compound  symmetry  case  measured  functional  result
BaTh(PO4)2  C2/c  -  -  r²SCAN  phonon entropy at 50 K 28 J/(mol K); phonon entropy at 100 K 77 J/(mol K); phonon entropy at 200 K 168 J/(mol K); phonon entropy at 298 K 241 J/(mol K); phonon entropy at 600 K 406 J/(mol K); phonon entropy at 1000 K 545 J/(mol K)
CuPt-ordered Ga2PAs  R3m  -  -  GGA-PBEsol  entropy at 298.15 K 117.44 J/(mol K)
HfO$_2$  P2$_1$/c, monoclinic  -  HfO2 (phase not stated): heat capacity = 60.3 J/(mol K) (298 K)  a learned potential, quasi-harmonic to first order, at constant pressure, without any electrons' part, on a structure that the potential relaxed and DFT didn't  heat capacity at constant pressure at 300 K by a learned potential 56.4 J/(mol K)
NiRhPdGa  F$\bar{4}$3m, cubic  (001) plane strained biaxially by -2%  -  PBEsol+DMFT  electronic specific heat coefficient 33.532 mJ/(mol K²)